First-principles data

When monoclinic Ba<sub>2</sub>CN<sub>2</sub>Br<sub>2</sub> (space group C2/m) (biaxially strained by -1.5% in the (001) plane, cell otherwise fixed) is calculated with DFT (PBEsol) (remark: without LO-TO splitting), the highest zone-center phonon frequency is 1999 cm-1.
We ran r²SCAN with HSE06 band edges on Ho on Ga's site in Ga3AlO6 (space group R-3) (site 6c at 0 0 0.18, in the growth that favours it most) and found that its formation energy with Fermi level in mid gap is 1.65 eV.
We ran PBEsol+DMFT at 600 K with a fixed double counting on Mn3Pd (space group P-4m2) and found that its magnetic ions' share of the states at the poorer edge of the gap by DMFT, taken as 0 if there is no gap or a wide band sets it is 0.00 % and its mean lasting moment of the Mn atoms by DMFT is 3.70 μB.
When Rb2UBr6 (space group No. 225) is calculated with PBEsol+SOC, the largest spin moment on one atom is 1.658 μB and the largest orbital moment on one atom, in size is 3.252 μB.
We ran r²SCAN+U on monoclinic Sr<sub>2</sub>Mn<sub>3</sub>(HPO<sub>4</sub>)<sub>2</sub>(PO<sub>4</sub>)<sub>2</sub> (space group P2<sub>1</sub>/c) and found that its mean Bader basin volume (Sr) is 17.2 Å³, its mean Bader basin volume (Mn) is 10.4 Å³, its mean Bader basin volume (H) is 1.1 Å³, its mean Bader basin volume (P) is 2.8 Å³ and its mean Bader basin volume (O) is 15.4 Å³.
When MnAl2 (space group Fddd) is calculated with PBEsol+SOC, the net magnetic moment is 0.3 μB/atom.
We ran r2SCAN meta-GGA on monoclinic ordered Ba<sub>0.5</sub>Sr<sub>0.5</sub>MgZn<sub>2</sub>Ge<sub>2</sub> (space group C2/m) and found that its formation energy is -0.4 eV/atom.
We ran r2SCAN meta-GGA on orthorhombic Ca<sub>2</sub>Cu<sub>5</sub>Al<sub>5</sub> (space group Pmmm) and found that its superconducting temperature at other mu star (0.10) is 0.24 K and its superconducting temperature at other mu star (0.16) is 0.00 K.